DFT results

Se (selenium) [Cmcm] was studied in rev-vdW-DF2, where its cell volume (8 atoms) equals 231.9 Å³.
GaIn12Sr2 [P4/nbm] was studied in DFT (r2SCAN), where its unit cell volume equals 841.2 Å³ and its number of formula units Z equals 2.
Within DFT (PBEsol), Cu5V [Cmmm] is found to have a cell volume V (Z = 2) of 143.7 Å³.
Within r2SCAN+U, FeMnNiO4 [Imma] is found to have a volume of the unit cell of 291.5 Å³ and a number of atoms in the cell of 28.
Cl6Cs2HgPb [Fm-3m] was studied in PET-MAD-S 1.6+D3(BJ) (machine-learned potential), where its cell volume equals 1301 Å³, its number of formula units Z equals 4 and its volume per atom equals 32.53 Å³.
β-TaON [P21/c] was studied in r2SCANh, where its volume of the unit cell (Z = 4) equals 127.2 Å³ and its volume per atom equals 10.60 Å³.
Na2ThSnS4 [P2/m] was studied in DFT (r2SCAN), where its cell volume V (8 atoms) equals 197.0 Å³.
Within r2SCAN+rVV10, PtRh3Te8 [C2/m] is found to have a unit cell volume of 582.0 Å³ and a number of atoms in the cell of 24.
Within SevenNet-l3i5 (machine-learned potential), C3NbTa2 [Amm2] is found to have a cell volume V (12 atoms) of 140.3 Å³.
Within DFT (PBEsol), Ni5Zr [Cmmm] is found to have a volume of the conventional unit cell of 142.6 Å³ and a number of formula units Z of 2.
Within r2SCAN+D3(BJ), In6TeSe2S3 [P3m1] is found to have a volume of the conventional unit cell (12 atoms) of 347.0 Å³ and a volume per atom of 28.92 Å³.
Within PBE0, Sr3V2O8 [R-3m] is found to have a volume of the unit cell (hexagonal axes, Z = 3) of 549.5 Å³.
IrTaO5 [P-1] was studied in r2SCAN+rVV10, where its volume of the conventional unit cell equals 312.8 Å³ and its number of atoms in the cell equals 28.
Al2NP [P3m1] was studied in DFT (r2SCAN), where its cell volume V (Z = 1) equals 59.76 Å³.
Al5As4Bi2In [P3m1] was studied in DFT (PBEsol), where its conventional cell volume equals 317.1 Å³ and its number of atoms in the cell equals 12.
Within DFT (PBE), zinc blende cadmium telluride is found to have a unit cell volume of 286.8 Å³, a number of atoms in the cell of 8 and a volume per atom of 35.85 Å³.
Within SCAN, Nb2O6PbSr [P4/mmm] is found to have a volume of the unit cell (Z = 1) of 134.8 Å³ and a volume per atom of 13.48 Å³.
Within DFT (r2SCAN), Hf8Ni3Ag [P4/mmm] is found to have a conventional cell volume of 221.2 Å³ and a number of formula units Z of 1.
Within r2SCAN+rVV10, HfI2Br2 [P2/c] is found to have a cell volume (Z = 2) of 364.5 Å³.
Hf2Ti3Ni2Os3 [Pmma] was studied in DFT (r2SCAN), where its cell volume (20 atoms) equals 303.8 Å³.
GeV [P213] was studied in DFT (PBEsol), where its unit cell volume equals 111.7 Å³ and its number of atoms in the cell equals 8.
Ne [Fm-3m] was studied in DFT (LDA), where its cell volume V (4 atoms) equals 56.53 Å³.
Hf2TaTe6 [C2/m] was studied in optB88-vdW, where its unit cell volume (18 atoms) equals 553.5 Å³.
In3P2As [Imm2] was studied in GFN1-xTB (tight binding), where its volume of the conventional unit cell (Z = 2) equals 324.1 Å³.
Within DFT (r2SCAN), Ba3Ga2O8Y [C2/m] is found to have a volume of the conventional unit cell (28 atoms) of 457.8 Å³ and a volume per atom of 16.35 Å³.
F4FeMn [P2/m] was studied in r2SCAN+U, where its unit cell volume (12 atoms) equals 153.0 Å³.
Cs4O6Sr [P-6m2] was studied in DFT (r2SCAN), where its unit-cell volume (Z = 1) equals 309.6 Å³.
Within PET-OMat-S (machine-learned potential), Zr2CuAs2 [P63/mmc] is found to have a unit cell volume (Z = 2) of 182.2 Å³.
Rb2NiF6 (rubidium hexafluoronickelate(IV)) [Fm-3m] was studied in DFT (r2SCAN), where its unit cell volume (36 atoms) equals 590.1 Å³.
Within DFT (r2SCAN), Ba4CeO6 [R-3c] is found to have a unit cell volume (hexagonal axes) of 1277 Å³, a number of atoms in the cell of 66 and a volume per atom of 19.35 Å³.
Within DFT (PBEsol), GaPd2 [Pnma] is found to have a volume of the conventional unit cell of 172.1 Å³ and a number of formula units Z of 4.
Within hybrid DFT (HSE06), K3NaZrO4 [P-43m] is found to have a unit cell volume (9 atoms) of 172.0 Å³.